Computed values

1. Ce$_{0.75}$Ca$_{0.25}$Rh$_{2}$ in #227, randomly substituted solid solution: r²SCAN ΔH$_{mix}$ -12.0 meV per atom, mixing enthalpy interaction parameter -0.192 eV per shared site, net magnetic spin moment μ$_{spin}$ 0.16 Bohr magnetons per atom, calculated density 9.94 g/cm³, excess volume relative to Vegard's law -0.1 %
2. IrY$_{0.767}$Al$_{0.233}$ in #221, randomly substituted solid solution: r²SCAN ΔH$_{mix}$ 119.9 meV per atom, mixing enthalpy interaction parameter 1.340 eV per shared site, net magnetic spin moment μ$_{spin}$ 0.00 Bohr magnetons per atom, calculated density 12.02 g/cm³, excess volume relative to Vegard's law 1.1 %
3. Ta1.5Ti0.5AlC in P63/mmc, random alloy: r²SCAN ΔH$_{mix}$ -30.0 meV per atom, mixing enthalpy interaction parameter -0.320 eV per shared site, calculated density 9.82 g/cm³, excess volume relative to Vegard's law -0.2 %
4. Ba$_{2}$Mn$_{0.5}$Zn$_{0.5}$ReO$_{6}$ in #225, randomly substituted solid solution: r²SCAN+U ΔH$_{mix}$ -0.6 meV per atom, mixing enthalpy interaction parameter -0.026 eV per shared site, net magnetic spin moment μ$_{spin}$ 0.15 Bohr magnetons per atom, calculated density 7.57 g/cm³, excess volume relative to Vegard's law 0.2 %
5. BN0.929As0.071 in P63/mmc, random alloy: r²SCAN+rVV10 (remark: The cell didn't keep the structure that is given, since its atoms moved up to 2.0 Å from their sites and it was strained by 18%, so its values are those of a distorted form) ΔH$_{mix}$ 78.7 meV per atom, mixing enthalpy interaction parameter 2.374 eV per shared site, calculated density 2.16 g/cm³, excess volume relative to Vegard's law 24.8 %